{"formula": "V2C", "sg": "P-3m1", "xc": "r2SCAN", "direction-averaged coefficient of linear thermal expansion (CLTE) at 300 K [10⁻⁶/K]": 5.4, "average linear CTE (300–1000 K) [10⁻⁶/K]": 6.6, "mean linear CTE at 300 K (full QHA) [10⁻⁶/K]": 5.5, "thermal expansivity due to electrons [10⁻⁶/K]": 0.1, "mean Gruneisen coefficient γ(300 K)": 1.31, "thermal pressure coefficient γ_V at 300 K [MPa/K]": 3.7}
{"formula": "rock-salt CaS", "sg": "Fm-3m", "xc": "r2SCAN", "direction-averaged coefficient of linear thermal expansion (CLTE) at 300 K [10⁻⁶/K]": 13.2, "average linear CTE (300–1000 K) [10⁻⁶/K]": 14.0, "mean linear CTE at 300 K (full QHA) [10⁻⁶/K]": 14.0, "mean Gruneisen coefficient γ(300 K)": 1.45, "thermal pressure coefficient γ_V at 300 K [MPa/K]": 2.4, "volumetric expansion from zero-point vibrations relative to the static lattice [% of volume]": 0.65, "experimental value": "linear thermal expansion coefficient = 17 10⁻⁶/K (rock salt, 298 K)"}
{"formula": "Hf2Si", "sg": "I4/mcm", "xc": "r2SCAN", "direction-averaged coefficient of linear thermal expansion (CLTE) at 300 K [10⁻⁶/K]": 6.9, "average linear CTE (300–1000 K) [10⁻⁶/K]": 7.4, "mean linear CTE at 300 K (full QHA) [10⁻⁶/K]": 7.1, "mean Gruneisen coefficient γ(300 K)": 1.46, "thermal pressure coefficient γ_V at 300 K [MPa/K]": 3.0, "volumetric expansion from zero-point vibrations relative to the static lattice [% of volume]": 0.31}
{"formula": "Al6Ge5", "sg": "R-3c", "xc": "r2SCAN", "direction-averaged coefficient of linear thermal expansion (CLTE) at 300 K [10⁻⁶/K]": 8.6, "average linear CTE (300–1000 K) [10⁻⁶/K]": 9.4, "mean linear CTE at 300 K (full QHA) [10⁻⁶/K]": 8.9, "mean Gruneisen coefficient γ(300 K)": 1.00, "thermal pressure coefficient γ_V at 300 K [MPa/K]": 1.9, "volumetric expansion from zero-point vibrations relative to the static lattice [% of volume]": 0.53}
{"formula": "K2NiF4-type ZrBa2O4", "xc": "r2SCAN", "direction-averaged coefficient of linear thermal expansion (CLTE) at 300 K [10⁻⁶/K]": 10.3, "average linear CTE (300–1000 K) [10⁻⁶/K]": 11.2, "mean linear CTE at 300 K (full QHA) [10⁻⁶/K]": 11.1, "mean Gruneisen coefficient γ(300 K)": 1.69, "thermal pressure coefficient γ_V at 300 K [MPa/K]": 3.5, "volumetric expansion from zero-point vibrations relative to the static lattice [% of volume]": 0.51}
{"formula": "FeB-type MnB", "xc": "r2SCAN", "direction-averaged coefficient of linear thermal expansion (CLTE) at 300 K [10⁻⁶/K]": 7.1, "average linear CTE (300–1000 K) [10⁻⁶/K]": 9.0, "mean linear CTE at 300 K (full QHA) [10⁻⁶/K]": 7.3, "thermal expansivity due to electrons [10⁻⁶/K]": 0.1, "mean Gruneisen coefficient γ(300 K)": 1.53, "thermal pressure coefficient γ_V at 300 K [MPa/K]": 5.3}
{"formula": "Ta2TiC3", "sg": "Immm", "xc": "r2SCAN", "direction-averaged coefficient of linear thermal expansion (CLTE) at 300 K [10⁻⁶/K]": 5.8, "average linear CTE (300–1000 K) [10⁻⁶/K]": 7.0, "mean linear CTE at 300 K (full QHA) [10⁻⁶/K]": 6.0, "mean Gruneisen coefficient γ(300 K)": 1.91, "thermal pressure coefficient γ_V at 300 K [MPa/K]": 5.3, "volumetric expansion from zero-point vibrations relative to the static lattice [% of volume]": 0.57}
{"formula": "Ba3NiO4", "sg": "R-3", "xc": "r2SCAN+U", "direction-averaged coefficient of linear thermal expansion (CLTE) at 300 K [10⁻⁶/K]": 16.7, "mean linear CTE at 300 K (full QHA) [10⁻⁶/K]": 18.6, "mean Gruneisen coefficient γ(300 K)": 1.87, "thermal pressure coefficient γ_V at 300 K [MPa/K]": 3.7, "volumetric expansion from zero-point vibrations relative to the static lattice [% of volume]": 0.63, "average atomic volume at 300 K [A^3/atom]": 18.86}